## FeNi₁₄Zn intermetallic (Amm2, #38)
r2SCAN results
conventional cell volume: 343.7 Å³
number of formula units Z: 2

## Al₂BiSb (aluminum bismuth antimonide) (R3m, #160)
r2SCAN+rVV10 results
conventional cell volume (hexagonal axes): 365.5 Å³
number of formula units Z: 3

## Zn2SeTe (P3m1)
Stillinger-Weber (force field) results
conventional cell volume: 102.5 Å³
number of formula units Z: 1

## Ti₅Ta intermetallic (P6̄2m, #189)
PBEsol results
conventional cell volume (Z = 1): 101.2 Å³